Q: What does r2SCAN give for Nb2W in I4/mmm?
A: The conventional cell volume is 103.3 Å³ and the number of atoms in the cell is 6.

Task: estimate the r2SCAN result for BaSe$_{2}$ in C2/c, monoclinic.
Answer: conventional cell volume (Z = 4) 404.7 Å³ and volume per atom 33.73 Å³

Q: What does r2SCAN give for NbVRe$_{2}$ in Fm$\bar{3}$m, cubic?
A: The conventional cell volume (Z = 4) is 240.7 Å³.

Q: What does r2SCAN give for In$_{5}$GaTe$_{4}$ in C2/m, monoclinic?
A: The conventional cell volume is 599.7 Å³ and the number of formula units Z is 2.

Task: estimate the PBEsol result for Ba2CaSeO6 in Fm-3m.
Answer: conventional cell volume 542.8 Å³, number of formula units Z 4 and volume per atom 13.57 Å³

Q: What does r2SCAN give for CaNi$_{6}$Cu$_{6}$ in Immm, orthorhombic?
A: The conventional cell volume is 318.8 Å³ and the number of atoms in the cell is 26.

Q: What does r2SCAN give for Ti$_{2}$Ta$_{2}$O$_{9}$ in Cmcm, orthorhombic?
A: The conventional cell volume (52 atoms) is 669.8 Å³.

Q: What does optB88-vdW give for beta-HfB$_{2}$O$_{5}$?
A: The conventional cell volume is 275.2 Å³ and the number of formula units Z is 4.

Task: estimate the SevenNet-l3i5 (machine-learned potential) result for LaYO3 in R32.
Answer: conventional cell volume (hexagonal axes) 490.1 Å³ and number of atoms in the cell 30

Q: What does HSE06 give for enargite-type Cu$_{3}$PS$_{4}$?
A: The conventional cell volume is 281.6 Å³ and the number of formula units Z is 2.

Task: estimate the HSE06+D3(BJ) result for Ca$_{2}$CdI$_{2}$Br$_{4}$ in C2/m, monoclinic.
Answer: conventional cell volume 584.2 Å³ and number of formula units Z 2

Q: What does PBEsol give for YHfZn$_{4}$ in P4/mmm, tetragonal?
A: The conventional cell volume (6 atoms) is 103.5 Å³.